DFT results

[DFT-r2SCAN] Ca3Zr2SnN6 (C2/m): Fröhlich α (electrons) = 1.07, polaron binding energy E_pol (electron) = 77 meV, electron polaron effective mass = 0.54 m_e, hole polaron coupling constant (Froehlich alpha) = 1.35, E_b (hole polaron) = 97 meV, polaron mass for holes = 1.1 m_e
[DFT-r2SCAN] GaLiSiO4 (Pna2_1, orthorhombic): Fröhlich α (electrons) = 1.85, polaron binding energy E_pol (electron) = 152 meV, electron polaron effective mass = 0.69 m_e, average LO phonon energy = 80 meV